Simulation summary

[r²SCAN] AgIn2S3Cl [No. 166]: energy above hull = 0.0 meV/atom, cohesive energy = 3.34 eV/atom, density = 4.77 g/cm³
[r²SCAN+rVV10] ordered Rb1.5K0.5TlBr3 [No. 12]: energy above hull = 16 meV/atom, cohesive energy = 3.04 eV/atom, density = 4.33 g/cm³, formation energy with spin-orbit coupling = -1.594 eV/atom
[r²SCAN] cesium dithionate [No. 186]: energy above hull = 18 meV/atom, cohesive energy = 4.22 eV/atom, density = 3.47 g/cm³; vs lab value: Cs2S2O6 (hexagonal): density = 3.503 g/cm³ (293 K, X-ray density)
[r²SCAN+rVV10] bismuth pentafluoride [No. 15]: energy above hull = 7 meV/atom, cohesive energy = 3.14 eV/atom, density = 5.92 g/cm³, formation energy with spin-orbit coupling = -1.888 eV/atom; vs lab value: BiF5 (tetragonal, I4/m): density = 5.4 g/cm³
[r²SCAN] BaEu2Ti2O7 [No. 139]: energy above hull = 0.0 meV/atom, cohesive energy = 6.36 eV/atom, density = 6.85 g/cm³
[r²SCAN] Li2CuAsO4 [Pmn21]: energy above hull = 52 meV/atom, cohesive energy = 4.29 eV/atom, density = 4.13 g/cm³
[r²SCAN] BaF2 [P63/mmc]: energy above hull = 95 meV/atom, cohesive energy = 5.35 eV/atom, density = 5.77 g/cm³; vs lab value: BaF2 (Fm-3m): cohesive energy = 366.7 kcal/mol, or 5.301 eV per atom, density = 4.89 g/cm³ (printed as specific gravity)
[r²SCAN+rVV10] BaHCl3 [No. 14]: energy above hull = 41 meV/atom, cohesive energy = 3.73 eV/atom, density = 3.20 g/cm³
[r²SCAN] YAs2O4Cl [No. 90]: energy above hull = 0.0 meV/atom, cohesive energy = 4.95 eV/atom, density = 4.66 g/cm³
[r²SCAN+rVV10] Cs2HgI4 [P21/m]: energy above hull = 0.0 meV/atom, cohesive energy = 2.36 eV/atom, density = 4.90 g/cm³, formation energy with spin-orbit coupling = -1.193 eV/atom
[r²SCAN] MnAlPa2O8 [C2/m]: energy above hull = 134 meV/atom, cohesive energy = 6.76 eV/atom, density = 7.35 g/cm³, formation energy with spin-orbit coupling = -3.252 eV/atom
[r²SCAN] RbK4Np3O12 [No. 229]: energy above hull = 36 meV/atom, cohesive energy = 5.23 eV/atom, density = 5.63 g/cm³, formation energy with spin-orbit coupling = -2.702 eV/atom